Calculations on Ag2WO4 [No. 58] with r²SCAN shifted to the HSE06 gap yield a na(589 nm) of 2.49, an index of refraction for b-polarized light (589 nm) of 2.32 and a refractive index for 589 nm light polarised parallel to the c-axis of 2.33.